{"formula": "TmTe2", "sg": "P4/nmm, No. 129", "xc": "r²SCAN+rVV10, harmonic", "highest r2SCAN phonon frequency [cm⁻¹]": 180, "frequency of the leading phonon instability in r²SCAN (negative, 0 if no mode is unstable) [cm⁻¹]": 0, "lowest zone-center optical phonon frequency from r2SCAN (imaginary modes shown as negative) [cm⁻¹]": 57, "average vibrational frequency of Te (r2SCAN) [cm⁻¹]": 102, "RMS displacement of Te along one axis at 0 K (r2SCAN) [Å]": 0.0389, "tellurium mean force constant ⟨F⟩ calculated with r2SCAN [N/m]": 87}